First-principles data

compound & space group & method & remark & result \\
\hline
MgInSn & P2/m & r2SCAN meta-GGA & - & states at Fermi level with spin-orbit coupling 0.43 per eV per atom \\
IrV$_9$ & C2/m, #12 & r2SCAN meta-GGA & - & states at Fermi level with spin-orbit coupling 1.16 per eV per atom; cohesive energy with spin-orbit coupling 5.06 eV/atom \\
Cs2Au3Tl & Pmma & r2SCAN meta-GGA & - & states at Fermi level with spin-orbit coupling 0.06 per eV per atom \\
Mn$_3$Pd$_{12}$W & P4/mmm, #123 & r2SCAN meta-GGA & - & states at Fermi level with spin-orbit coupling 0.53 per eV per atom \\
CuNi$_2$W & P4/mmm, #123 & r2SCAN meta-GGA & - & states at Fermi level with spin-orbit coupling 0.52 per eV per atom; cohesive energy with spin-orbit coupling 5.10 eV/atom \\
HfRu$_2$Zr & P4/mmm, #123 & r2SCAN meta-GGA & - & states at Fermi level with spin-orbit coupling 0.20 per eV per atom; cohesive energy with spin-orbit coupling 6.75 eV/atom \\
Ir$_9$ZnZr$_2$ & P4/mmm, #123 & r2SCAN meta-GGA & - & states at Fermi level with spin-orbit coupling 0.86 per eV per atom; cohesive energy with spin-orbit coupling 6.36 eV/atom \\
Ge$_6$Ir$_7$Sc$_4$ & Im-3m, #229 & r2SCAN meta-GGA & - & states at Fermi level with spin-orbit coupling 0.42 per eV per atom \\
CN$_3$Ta$_4$ & Pm-3m, #221 & r2SCAN meta-GGA & - & states at Fermi level with spin-orbit coupling 0.39 per eV per atom; cohesive energy with spin-orbit coupling 7.40 eV/atom \\
K$_2$Na$_3$Pb & R-3m, #166 & r2SCAN meta-GGA & - & states at Fermi level with spin-orbit coupling 0.48 per eV per atom \\
Ni5Pt6Sn & Immm & r2SCAN meta-GGA & - & states at Fermi level with spin-orbit coupling 0.94 per eV per atom \\
FeGaPt$_{14}$ & Amm2, #38 & r2SCAN meta-GGA & - & states at Fermi level with spin-orbit coupling 0.90 per eV per atom \\
MgTiPt2Bi2 & I-42d & r2SCAN meta-GGA & - & states at Fermi level with spin-orbit coupling 0.04 per eV per atom \\
Au$_4$Ga$_3$SbSr$_2$ & P-4m2, #115 & r2SCAN meta-GGA & - & states at Fermi level with spin-orbit coupling 0.43 per eV per atom \\
Mn$_4$Sm$_3$Sn$_4$ & Immm, #71 & r2SCAN meta-GGA & 4f levels left out & states at Fermi level with spin-orbit coupling 0.54 per eV per atom \\
NbW$_2$ & I4/mmm, #139 & r2SCAN meta-GGA & - & states at Fermi level with spin-orbit coupling 0.39 per eV per atom; cohesive energy with spin-orbit coupling 7.23 eV/atom \\
Li$_4$Tl$_4$Y$_5$ & I4/m, #87 & r2SCAN meta-GGA & - & states at Fermi level with spin-orbit coupling 0.36 per eV per atom \\
Ga$_2$GeTe$_4$ & I-42m, #121 & r²SCAN+rVV10 & - & states at Fermi level with spin-orbit coupling 0.11 per eV per atom \\
SnTi$_6$Zn & P-6m2, #187 & r2SCAN meta-GGA & - & states at Fermi level with spin-orbit coupling 0.44 per eV per atom \\
IrNi$_2$Zr$_5$ & I4/mcm, #140 & r2SCAN meta-GGA & - & states at Fermi level with spin-orbit coupling 1.05 per eV per atom; cohesive energy with spin-orbit coupling 5.92 eV/atom \\
Cu$_2$InIrO$_6$ & C2/c, #15 & r2SCAN meta-GGA & - & states at Fermi level with spin-orbit coupling 0.21 per eV per atom \\
Pd$_9$Sn$_2$V & P4/mmm, #123 & r2SCAN meta-GGA & - & states at Fermi level with spin-orbit coupling 0.30 per eV per atom \\
Au$_5$Cu$_4$Ni & P4/mmm, #123 & r2SCAN meta-GGA & - & states at Fermi level with spin-orbit coupling 0.36 per eV per atom \\
BiGe$_3$Pt$_4$Sr$_2$ & P-4m2, #115 & r2SCAN meta-GGA & - & states at Fermi level with spin-orbit coupling 0.43 per eV per atom \\
CaNi2Sn2 & P4/nmm & r2SCAN meta-GGA & - & states at Fermi level with spin-orbit coupling 0.53 per eV per atom \\
As$_3$SnTe$_4$Y$_8$ & R-3m, #166 & r²SCAN+rVV10 & - & states at Fermi level with spin-orbit coupling 0.36 per eV per atom \\
HfRu$_4$Sc$_3$ & R-3m, #166 & r2SCAN meta-GGA & - & states at Fermi level with spin-orbit coupling 0.64 per eV per atom; cohesive energy with spin-orbit coupling 5.97 eV/atom \\
Ca$_5$Pb$_3$ & P6$_3$/mcm, #193 & r2SCAN meta-GGA & - & states at Fermi level with spin-orbit coupling 0.77 per eV per atom \\
AgAu$_2$CuSc$_4$ & R-3m, #166 & r2SCAN meta-GGA & - & states at Fermi level with spin-orbit coupling 0.58 per eV per atom \\
Pt$_9$Sb$_2$Y & P4/mmm, #123 & r2SCAN meta-GGA & - & states at Fermi level with spin-orbit coupling 0.41 per eV per atom \\
Gd$_2$NiPt$_2$Sn$_3$Y & Amm2, #38 & r2SCAN meta-GGA & - & states at Fermi level with spin-orbit coupling 0.29 per eV per atom \\
AsPt$_8$ & I4/mmm, #139 & r2SCAN meta-GGA & - & states at Fermi level with spin-orbit coupling 1.00 per eV per atom \\